Computed values

r2SCAN meta-GGA run on Ti5MoGa3 (P6_3/mcm) finished: Ti 3d electron count per atom (filled states) = 2.9, EF-referenced center of mass of the occupied Ti 3d partial DOS = -1.51 eV, Mo 4d electron count per atom (filled states) = 5.3, EF-referenced center of mass of the occupied Mo 4d partial DOS = -2.24 eV, Ga 4s electron count per atom (filled states) = 1.2, EF-referenced center of mass of the occupied Ga 4s partial DOS = -7.00 eV